| crystal | space group | case | theory | density of states N(E) averaged over approximately E_F ± 0.2 eV [states/eV per atom] | intraband plasma frequency ω_p (isotropic average) [eV] | basal-plane Drude plasma energy ħω_p [eV] | Drude plasma frequency for light polarized along c [eV] | (ρλ)_avg over directions [10⁻¹⁶ Ω m²] | ρλ perpendicular to the c-axis [10⁻¹⁶ Ω m²] |
|---|---|---|---|---|---|---|---|---|---|
| lutetium | P63/mmc | under an applied pressure of 2 GPa | PBEsol | 1.580 | 4.588 | 3.891 | 5.733 | 9.058 | 12.91 |